Compound	Symmetry	Functional	Result
Ba4Hf3O10	I4/mmm, No. 139	PBE0	conventional cell volume (Z = 2) 524.6 Å³; volume per atom 15.43 Å³
TlIn2I3	Cmcm, No. 63	r2SCAN+rVV10	conventional cell volume (Z = 4) 883.9 Å³
ErTiGe	P4/nmm, No. 129	optPBE-vdW	conventional cell volume (Z = 2) 128.6 Å³
V2MoGe2	P4/mbm	r²SCAN	conventional cell volume (10 atoms) 144.3 Å³; volume per atom 14.43 Å³
Mo2NCl8	P2/c	r2SCAN+U+rVV10	conventional cell volume (Z = 4) 1095 Å³
Ti2SbS	P63/mmc, No. 194	r²SCAN	conventional cell volume (Z = 2) 141.8 Å³
D022 Ni3Al	-	CHGNet 0.3.0 (machine-learned potential)	conventional cell volume 89.91 Å³; number of formula units Z 2
HfTaV2S8	P2/m, No. 10	r2SCAN+D3(BJ)	conventional cell volume (Z = 1) 232.7 Å³
Mo5N6	P6322, No. 182	r2SCAN+rVV10	conventional cell volume 227.5 Å³; number of atoms in the cell 22; volume per atom 10.34 Å³
MgZn2O3	P-3m1, No. 164	r²SCAN	conventional cell volume 57.48 Å³; number of formula units Z 1; volume per atom 9.580 Å³
KNiPS4	P42/mnm, No. 136	r2SCAN+rVV10	conventional cell volume (Z = 4) 717.4 Å³
Ga2Al4N5P	P3m1, No. 156	PET-OMat-S (machine-learned potential)	conventional cell volume 147.3 Å³; number of atoms in the cell 12